Computed values

Within DFT-r2SCAN, Y2FeCrO6 (No. 14) is found to have a magnetic moment of 2.0 μB per formula unit.
Within DFT-PBEsol, Sc3CoCu2 (Cmmm) is found to have a magnetic moment of 0.14 μB/formula unit.
RbInGeCl6 (Pc) was studied in DFT-r2SCAN, where its magnetic moment per formula unit equals 0.00 μB.
Within DFT-r2SCAN, Co7Ni (No. 187) is found to have a magnetic moment of 13.13 μB/formula unit.
Sc5Co4Sn (No. 123) was studied in optPBE-vdW, where its magnetic moment equals 0.47 μB/formula unit.
Within DFT-PBE, Mo6AlGe (No. 200) is found to have a total magnetic moment of 0.00 μB per formula unit.
Within r2SCAN+rVV10, BC35N2 (No. 8) is found to have a net magnetic moment of 0.29 μB per formula unit.
Within HISS, Na2US3 (No. 12) is found to have a total magnetic moment per formula unit of 2.00 μB.
Within DFT-r2SCAN, BaThSb2 (No. 141) is found to have a total spin moment of 0.00 μB/formula unit.
Within r2SCAN+rVV10, DyMg4O(BO3)3 (No. 8) (remark: 4f moments left out) is found to have a net magnetic moment of 0.00 μB/formula unit.
Within DFT-r2SCAN, LuZrIr2 (Fm-3m) is found to have a magnetic moment of 0.00 μB/formula unit.
Within r2SCAN+rVV10, Ta2SiTe4 (No. 2) is found to have a magnetic moment per formula unit of 0.00 μB.